Calculated properties

r²SCAN+U run on VZnSrF6 (P312, No. 149) finished: cell volume per atom = 14 Å³/atom
DFT (r2SCAN) run on LaYRhGe (Amm2) finished: avg. Bader charge (La) = 1.23 e, avg. Bader charge (Y) = 1.60 e, avg. Bader charge (Rh) = -1.45 e, avg. Bader charge (Ge) = -1.39 e
r²SCAN+rVV10 run on GeSiB5 (C2), (10-1) surface finished: surface energy σ = 2.4 J m⁻²
r²SCAN + spin-orbit coupling run on W2NaK3O8 (C2/c, No. 15) finished: valence-band spin splitting = 0.00 meV, valence-band spin-splitting coefficient α = 0.00 eV Å, CB spin splitting = 0.00 meV, spin-splitting coefficient α for conduction electrons = 0.00 eV Å
r²SCAN+rVV10 with HSE06 band edges run on Pm-3m SrTl(110) on Amm2 BaTiO3(010) (remark: this method failed a lab check: a barrier's change between two metals on one substrate) finished: electron injection barrier = 0.132 eV, hole injection barrier = 3.38 eV
DFT (r2SCAN) run on Ir2VTaCa (I-4m2, No. 119) finished: imaginary part of the dielectric constant due to interband transitions at 0.5 eV = 46, imaginary part of the dielectric constant due to interband transitions at 0.75 eV = 49, imaginary part of the dielectric constant due to interband transitions at 1 eV = 28, imaginary part of the dielectric constant due to interband transitions at 1.25 eV = 20, imaginary part of the dielectric constant due to interband transitions at 1.5 eV = 18, imaginary part of the dielectric constant due to interband transitions at 2 eV = 15
revTPSS run on K (Im-3m) (remark: from a calculation that gave no moduli) finished: C44 = 2.6 GPa, C66 = 2.6 GPa; vs lab value: C44 1.9 GPa (300 K)
DFT (r2SCAN) run on InNb2C (R-3m, No. 166) finished: DOS at the Fermi level = 0.45 per eV per atom
r²SCAN+U run on Cs2KU2Si4O14 (P2/m) finished: magnetic moment = 0.0 μ_B/atom
hybrid DFT (HSE06) run on Al2GaPAs2 (P3m1, No. 156), -1.2% (0001) biaxial strain finished: calculated energy gap = 1.8 eV
DFT (PBEsol) run on Y3Cu (P4/mmm) finished: cell volume per atom = 26 Å³/atom
r²SCAN + spin-orbit coupling run on Ga2Mg2SrN4 (Cm, No. 8), p-type carriers finished: maximum PF/τ at 300 K = 25 ×10¹⁰ W/(m K² s), maximum PF/τ at 600 K = 51 ×10¹⁰ W/(m K² s), maximum PF/τ at 900 K = 66 ×10¹⁰ W/(m K² s)
DFT (r2SCAN) run on Al2IrCr2B2 (Cmmm, No. 65), 193Ir Mössbauer spectroscopy finished: iridium isomer shift referenced to metallic iridium = -0.35 mm/s
r²SCAN+rVV10 shifted to the HSE06 gap run on PaYNaS4 (Imma, No. 74) finished: calculated excess of the optical onset over the energy gap = 0.04 eV, energy at which direct absorption first reaches 10 per micrometre = 4.53 eV, α at 589 nm (direct transitions only) = 3.1 per μm, ideal solar cell efficiency for a 0.5 μm thick absorber with direct absorption only = 23.3 %
DFT (r2SCAN) run on Ca3Ag3Al8 (Immm) finished: imaginary part of the dielectric constant due to interband transitions at 0.5 eV = 31, imaginary part of the dielectric constant due to interband transitions at 0.75 eV = 22, imaginary part of the dielectric constant due to interband transitions at 1 eV = 29, imaginary part of the dielectric constant due to interband transitions at 1.25 eV = 46, imaginary part of the dielectric constant due to interband transitions at 1.5 eV = 33, imaginary part of the dielectric constant due to interband transitions at 2 eV = 25
DFT (r2SCAN) run on Pt9Fe2Mn (P4/mmm, No. 123) finished: magnetic moment = 1.2 μ_B/atom